| crystal | space group | method | remark | formation energy from the elements [eV/atom] | expt. |
|---|---|---|---|---|---|
| Ga5B2P4Sb3 | R3m | LDA | doubtful: it includes the strain energy of another functional's geometry | -0.09 | - |
| Ga<sub>2</sub>ZnNi<sub>2</sub> | P4/mbm | r2SCAN | - | -0.27 | - |
| CuPdRh<sub>6</sub> | C2/m | LDA | doubtful: it includes the strain energy of another functional's geometry | 0.09 | - |
| orthorhombic Ba<sub>2</sub>SiO<sub>4</sub> | Pnma | PET-OMat (a learned potential that was trained on PBE), at its own relaxed structure and not DFT's | - | -2.96 | formation enthalpy = -549.03 kcal/mol (298 K) |
| KNBr | C2/m | r2SCAN+rVV10 | - | -1.28 | - |
| ZrTeS<sub>4</sub> | P2/m | MS0 | doubtful: it includes the strain energy of another functional's geometry | -0.80 | - |
| ZrNaKCl<sub>6</sub> | I-4 | PET-MAD-S 1.6 (machine-learned potential) | - | -2.18 | - |
| TiAg<sub>2</sub>Fr<sub>2</sub>S<sub>4</sub> | P4<sub>2</sub>/mcm | r2SCAN+rVV10 | - | -1.17 | - |
| Na3AlS3 | P21/c | r2SCAN | - | -1.40 | - |
| Cu<sub>2</sub>AgBaF<sub>8</sub> | I-4 | r2SCAN+U | - | -2.22 | - |
| LaYRhAg | F-43m | r2SCAN | - | -0.49 | - |
| Sr2Bi2Cu2S4TeSe | Amm2 | PET-MAD-S 1.6 (machine-learned potential) | - | -0.99 | - |
| Al<sub>5</sub>NAs<sub>2</sub>Bi<sub>2</sub> | R3m | HSE06 | - | -0.13 | - |
| Ag<sub>3</sub>Si | C2/m | PBEsol | - | 0.13 | - |
| Au<sub>3</sub>Pd<sub>2</sub>La<sub>3</sub> | Cmcm | r2SCAN | - | -0.90 | - |
| HgAg<sub>2</sub>SeCl<sub>2</sub> | Cmc2<sub>1</sub> | r2SCAN+rVV10 | - | -0.52 | - |